gallium antimonate (GaSbO4) [No. 65] by harmonic phonons in HSE06 (as a correction to r2SCAN's) → mean phonon wavenumber at the HSE06 level 411.9 1/cm, zero-point vibrational energy calculated with HSE06 76.6 meV atom⁻¹, HSE06 frequency of the lowest cell-doubling zone-boundary mode (imaginary modes shown as negative) 97 1/cm, highest phonon wavenumber from the HSE06 hybrid functional 834 1/cm